Within SevenNet-l3i5 (machine-learned potential), Nb<sub>2</sub>PtAl<sub>3</sub> [P6<sub>3</sub>/mmc] is found to have a shear modulus (Hill average) of 62.50 GPa, a Young's modulus (Hill average) of 167.1 GPa, an elastic constant C11 of 244.4 GPa, an elastic constant C12 of 121.6 GPa, an elastic constant C13 of 125.8 GPa and an elastic constant C33 of 309.0 GPa.
Within PBEsol, elpasolite Cs<sub>2</sub>NaYbF<sub>6</sub> (remark: 4f levels left out) is found to have a shear modulus (Hill average) of 20.58 GPa, a Young's modulus (Hill average) of 52.29 GPa, an elastic constant C11 of 64.00 GPa, an elastic constant C12 of 24.91 GPa and an elastic constant C44 of 21.30 GPa.
ScAgNiSn [F-43m] was studied in PET-OMat-S (machine-learned potential), where its shear modulus (Hill average) equals 26.29 GPa, its Young's modulus (Hill average) equals 72.82 GPa, its elastic constant C11 equals 116.7 GPa, its elastic constant C12 equals 99.78 GPa, its elastic constant C44 equals 53.60 GPa and its Poisson's ratio (Hill average) equals 0.385.
CuAu-ordered CuInS<sub>2</sub> was studied in WC, where its shear modulus (Hill average) equals 25.97 GPa, its Young's modulus (Hill average) equals 69.79 GPa, its energy relative to the I-42d structure equals 1.87 meV/atom, its Poisson's ratio (Hill average) equals 0.343, its longitudinal speed of sound in a polycrystal equals 4.779 km/s and its transverse speed of sound in a polycrystal equals 2.334 km/s.